{"compound": "VNi5Ir6", "space_group": "Immm", "method": "r2SCAN", "volume [Å³/atom]": 12.6}
{"compound": "Gd3MoO6", "space_group": "R-3", "method": "PET-OMat-S (machine-learned potential)", "volume [Å³/atom]": 15.1}
{"compound": "SrPbFeNbO6", "space_group": "F-43m", "method": "PBEsol+U", "remark": "not the ground state", "volume [Å³/atom]": 12.4}
{"compound": "BiGaWO6", "space_group": "P312", "method": "PET-OMAD-S+D3(BJ) (machine-learned potential)", "volume [Å³/atom]": 12.4}